DFT results

- Lu2FeS4 (Fd-3m): r2SCAN meta-GGA (remark: without LO-TO splitting) maximum zone-center phonon frequency (no LO-TO splitting) 347 cm^-1
- MnInAl2 (I4/mmm): r2SCAN meta-GGA (remark: without LO-TO splitting) maximum zone-center phonon frequency (no LO-TO splitting) 270 cm^-1